DFT results

r²SCAN+rVV10 run on BiO5Ru2 (P2/m, No. 10) finished: conventional cell volume (32 atoms) = 384.3 Å³, volume per atom = 12.01 Å³
MACE-MPA-0 (machine-learned potential) run on AlBGa2P4 (Cm, No. 8) finished: conventional cell volume (16 atoms) = 295.3 Å³, volume per atom = 18.46 Å³
DFT (r2SCAN) run on AgAlBa2Zn6 (C2/m, No. 12) finished: conventional cell volume (20 atoms) = 463.0 Å³
r²SCAN+rVV10 run on AlGeTe3 (R-3, No. 148) finished: conventional cell volume (hexagonal axes, 30 atoms) = 885.0 Å³, volume per atom = 29.50 Å³
PET-MAD-S 1.6 (machine-learned potential) run on AlB2-type ZrB2 (P6/mmm) finished: conventional cell volume = 30.79 Å³, number of atoms in the cell = 3, volume per atom = 10.26 Å³
MACE-MPA-0 (machine-learned potential) run on Rb2KAg3Sb2 (R-3m) finished: conventional cell volume (hexagonal axes, 24 atoms) = 833.4 Å³, volume per atom = 34.72 Å³
DFT (r2SCAN) run on MoTi2 (Cmcm, No. 63) finished: conventional cell volume (12 atoms) = 196.7 Å³
DFT (r2SCAN) run on BPd (Cmcm, No. 63) finished: conventional cell volume = 83.33 Å³, number of atoms in the cell = 8, volume per atom = 10.42 Å³
hybrid DFT (HSE06) run on InO5ScSi (Pnma, No. 62) finished: conventional cell volume = 339.5 Å³, number of atoms in the cell = 32
r²SCAN+rVV10 run on CdCsSb (P4/nmm, No. 129) finished: conventional cell volume (Z = 2) = 215.1 Å³
DFT (r2SCAN) run on Nd5Ga2 (C2/c) finished: conventional cell volume (Z = 4) = 878.1 Å³
DFT (PBE) run on Al4NbRu2Ti (P-4m2, No. 115) finished: conventional cell volume (Z = 1) = 120.3 Å³
r²SCAN+rVV10 run on actinium phosphide (Fm-3m, No. 225) finished: conventional cell volume = 249.0 Å³, number of formula units Z = 4, volume per atom = 31.13 Å³
r²SCAN+D3(BJ)-ATM run on GeLi2S4Zn (I-42m, No. 121) finished: conventional cell volume (Z = 2) = 310.2 Å³
DFT (PBE) run on CNNb2 (Pmmm, No. 47) finished: conventional cell volume (16 atoms) = 176.8 Å³, volume per atom = 11.05 Å³
DFT (r2SCAN) run on Ga2Ir4La3 (C2/m, No. 12) finished: conventional cell volume (Z = 2) = 387.4 Å³
DFT (r2SCAN) run on CClN3Y2 (Cmmm, No. 65) finished: conventional cell volume (28 atoms) = 438.2 Å³
MACE-MPA-0 (machine-learned potential) run on magnesium metavanadate (C2/m, No. 12) (remark: doubtful: a label or description may not fit the structure that was computed) finished: conventional cell volume (18 atoms) = 256.6 Å³
HISS run on HfPdSi (Pnma) finished: conventional cell volume = 191.3 Å³, number of atoms in the cell = 12
r²SCAN+rVV10 run on GaHf2Te4 (C2/m) finished: conventional cell volume (14 atoms) = 426.2 Å³
DFT (PBEsol) run on Ir3Te4 (R-3m) finished: conventional cell volume (hexagonal axes, Z = 3) = 478.5 Å³, volume per atom = 22.79 Å³
DFT (r2SCAN) run on GeHfO8Ti2 (Cmmm, No. 65) finished: conventional cell volume = 255.8 Å³, number of formula units Z = 2
DFT (r2SCAN) run on Cu6Sn (P312, No. 149) finished: conventional cell volume = 1050 Å³, number of atoms in the cell = 77, volume per atom = 13.64 Å³
DFT (r2SCAN) run on La2O6SnSr (R-3, No. 148) finished: conventional cell volume (hexagonal axes) = 470.6 Å³, number of formula units Z = 3, volume per atom = 15.69 Å³
DFT (PBE) run on ordered W0.5Mo1.5N (Imm2, No. 44) finished: conventional cell volume (12 atoms) = 147.1 Å³
DFT (PBE) run on In3N4Y (C2/m, No. 12) finished: conventional cell volume (Z = 2) = 215.8 Å³, volume per atom = 13.49 Å³
AM05 run on In2Ni (I4/mcm, No. 140) finished: conventional cell volume (12 atoms) = 214.7 Å³
r²SCAN+rVV10 run on Ge4SSe3 (R3m, No. 160) finished: conventional cell volume (hexagonal axes) = 538.6 Å³, number of formula units Z = 3, volume per atom = 22.44 Å³
DFT (r2SCAN) run on CeLi3Se3 (R-3, No. 148) finished: conventional cell volume (hexagonal axes) = 995.4 Å³, number of formula units Z = 6
hybrid DFT (HSE06) run on LiSCN (Pnma) finished: conventional cell volume = 246.6 Å³, number of formula units Z = 4
PET-OMAD-S (machine-learned potential) run on Cd3SeTe2 (I4/mmm, No. 139) finished: conventional cell volume = 307.1 Å³, number of atoms in the cell = 12
SevenNet-0 (machine-learned potential) run on Ge7Ni7PtSi (Cm, No. 8) finished: conventional cell volume (32 atoms) = 442.9 Å³, volume per atom = 13.84 Å³